Simulation summary

| formula | space group | functional | conventional cell volume (6 atoms) [Å³] |
|---|---|---|---|
| 2H-WSe2 | P63/mmc | optB88-vdW | 128.6 |